With r²SCAN+SOC, we obtain for valence-band holes in YP₅ (No. 11) (remark: The undoped crystal's own electrons and holes change the coefficient by 10 μV/K or more up to 10¹⁹ per cm³ at 600 K and up to 10²⁰ at 900 K, and the second set's often at heavier doping and lower temperature too. Those values, of which some even have their sign reversed, hang on the gap, and on giving electrons and holes the same relaxation time. r2SCAN usually makes a gap too narrow. HSE06 gives these bands a gap of 0.70 eV) a Seebeck coefficient (1e+19 cm⁻³ doping, 600 K) of 318 uV/K, a Seebeck coefficient (1e+20 cm⁻³ doping, 600 K) of 199 uV/K and a Seebeck coefficient (1e+21 cm⁻³ doping, 600 K) of 93 uV/K.
Calculations on AgCuAsO₄ (No. 82) with r²SCAN yield a C11 of 188 GPa, a C12 of 86.6 GPa, a C13 of 49.6 GPa, a C33 of 48.2 GPa, a C44 of 21.9 GPa and a C66 of 31.3 GPa.
With r²SCAN+rVV10, we obtain for Rb₃K₂AgBr₆ (No. 12) an energy above the hull (EAH) of 42 meV per atom, a cohesive energy of 3.06 eV per atom and a volumetric mass density of 3.66 g cm⁻³.
Calculations on anticotunnite Mg₂Ge with r²SCAN yield a 4s orbital population per Ge atom (occupied states) of 1.7, an EF-referenced center of mass of the occupied Ge 4s partial DOS of -8.60 eV, a 4p orbital population per Ge atom (occupied states) of 4.5 and an EF-referenced center of mass of the occupied Ge 4p partial DOS of -2.52 eV.